First-principles data

Calculations on Tl3YPu2Se6 in C2/m with r²SCAN+rVV10 yield an average Bader charge of Tl of 0.56 e, an average Bader charge of Y of 1.95 e, an average Bader charge of Pu of 1.72 e and an average Bader charge of Se of -1.18 e.
With the study of adsorption in BEEF-vdW (on RPBE's structures), we obtain for a (0 0 1) slab of hafnium tantalum nitride Hf4TaN4 in I4/m a BEEF-vdW error estimate for E_ads(O) of 0.43 eV.